When TaMo (No. 74) is calculated with DFT (PBEsol), the conventional cell volume is 130.9 Å³ and the number of formula units Z is 4. When KCrVO6 (No. 4) is calculated with r²SCAN+U, the conventional cell volume (18 atoms) is 362.7 Å³. We ran MACE-MPA-0+D3(BJ) (machine-learned potential) on Al2NP (No. 187) and found that its conventional cell volume (Z = 1) is 62.73 Å³. We ran DFT (r2SCAN) on Cr4CH2 (No. 55) and found that its conventional cell volume is 123.3 Å³ and its number of formula units Z is 2. We ran DFT (r2SCAN) on Zr3Rh2PdAlIn2 (No. 38) and found that its conventional cell volume is 333.1 Å³, its number of formula units Z is 2 and its volume per atom is 18.50 Å³. We ran RPBE on D03 Fe3Ga (Fm-3m) and found that its conventional cell volume is 198.6 Å³, its number of formula units Z is 4 and its volume per atom is 12.41 Å³. When zinc-blende InP (No. 216) is calculated with SCAN, the conventional cell volume (8 atoms) is 204.0 Å³ and the volume per atom is 25.50 Å³. When MgMnSiO4 olivine is calculated with r²SCAN+rVV10, the conventional cell volume is 305.2 Å³ and the number of atoms in the cell is 28. When KFe4S5 (No. 12) is calculated with DFT (r2SCAN), the conventional cell volume is 963.2 Å³, the number of formula units Z is 4 and the volume per atom is 24.08 Å³. We ran SevenNet-0 (machine-learned potential) on EuSrO2 (No. 123) and found that its conventional cell volume is 68.20 Å³ and its number of atoms in the cell is 4. We ran PBE+D3(BJ) on In3GaS4 (No. 8) and found that its conventional cell volume is 400.4 Å³ and its number of formula units Z is 2. When SrZnAl2S5 (No. 19) is calculated with DFT (r2SCAN), the conventional cell volume is 822.2 Å³ and the number of atoms in the cell is 36. We ran DFT (r2SCAN) on NaCa2Ru3O9 (No. 165) and found that its conventional cell volume is 337.8 Å³ and its number of atoms in the cell is 30. When KCu6Cl12 (No. 148) is calculated with r²SCAN+rVV10, the conventional cell volume (hexagonal axes) is 1269 Å³ and the number of atoms in the cell is 57. When LaB2N3 (Cm) is calculated with DFT (r2SCAN), the conventional cell volume (12 atoms) is 136.4 Å³. We ran DFT (r2SCAN) on Mo9Al2Si (No. 131) and found that its conventional cell volume is 358.6 Å³, its number of formula units Z is 2 and its volume per atom is 14.94 Å³. When BeZnGe2As4 (No. 7) is calculated with DFT (r2SCAN), the conventional cell volume (16 atoms) is 338.6 Å³. When InBr (Cmcm) is calculated with revPBE+D3, the conventional cell volume (8 atoms) is 252.4 Å³. We ran DFT (r2SCAN) on Sc2Au2ZnCu (No. 139) and found that its conventional cell volume is 409.0 Å³ and its number of formula units Z is 4. We ran vdW-DF-cx on GaGeBr3 (No. 161) and found that its conventional cell volume (hexagonal axes) is 930.3 Å³ and its number of atoms in the cell is 30. When Ag3Pt5 (Amm2) is calculated with r²SCAN-L, the conventional cell volume is 262.0 Å³ and the number of atoms in the cell is 16. When Ni(H3PO4)2(H2PO4)2 (No. 2) is calculated with r²SCAN+U+rVV10, the conventional cell volume (31 atoms) is 286.1 Å³. We ran r²SCAN+rVV10 on Zn2AuInSn2Te8 (No. 12) and found that its conventional cell volume is 855.4 Å³ and its number of atoms in the cell is 28. When RbCd2AsSe (No. 119) is calculated with DFT (PBE), the conventional cell volume is 350.2 Å³, the number of atoms in the cell is 10 and the volume per atom is 35.02 Å³.